DFT results

1. AlGeTe3 (No. 162): rVV10 cell volume 308.1 Å³, number of atoms in the cell 10
2. La2SbSe (No. 227): PBEsol volume of the unit cell (Z = 16) 1945 Å³